Computed values

Ba2MgPt4Zn3 (P-4m2) by r²SCAN => CIELAB lightness 78, redness (a*) 5, b* (CIELAB color) 10, CIE 1976 a,b chroma 11
NbVRh (Imma) by r²SCAN => CIELAB lightness 83, redness (a*) -1, b* (CIELAB color) 2, CIE 1976 a,b chroma 2
ZnCo3YB (P6/mmm, No. 191) by r²SCAN => CIELAB lightness 78, redness (a*) 1, b* (CIELAB color) 7, CIE 1976 a,b chroma 7
Ir2CrGe (I4/mmm) by r²SCAN => CIELAB lightness 81, redness (a*) 2, b* (CIELAB color) -3, CIE 1976 a,b chroma 3
Y$_8$GeP$_3$S$_4$ (R-3m) by r²SCAN => CIELAB lightness 55, redness (a*) 3, b* (CIELAB color) -5, CIE 1976 a,b chroma 5
orthorhombic Cr$_3$C$_2$ by r²SCAN => CIELAB lightness 80, redness (a*) -1, b* (CIELAB color) 3, CIE 1976 a,b chroma 3
HfCu$_2$Zn$_2$ (Pmmn) by r²SCAN => CIELAB lightness 78, redness (a*) 2, b* (CIELAB color) 9, CIE 1976 a,b chroma 9
CaLaCu$_2$Ga$_2$ (P-3m1) by r²SCAN => CIELAB lightness 83, redness (a*) 5, b* (CIELAB color) 15, CIE 1976 a,b chroma 16
Ag$_3$TiS$_4$ (I-42m) by r²SCAN => CIELAB lightness 58, redness (a*) -2, b* (CIELAB color) -5, CIE 1976 a,b chroma 5
BaSrZnGa (R3m) by r2SCAN+rVV10 => CIELAB lightness 79, redness (a*) -3, b* (CIELAB color) 13, CIE 1976 a,b chroma 13
Cu2Ag3Au4 (C2/m) by r²SCAN => CIELAB lightness 87, redness (a*) 4, b* (CIELAB color) 16, CIE 1976 a,b chroma 17
TiPt$_4$Al$_3$ (Pmma) by r²SCAN => CIELAB lightness 78, redness (a*) 0.00, b* (CIELAB color) 3, CIE 1976 a,b chroma 3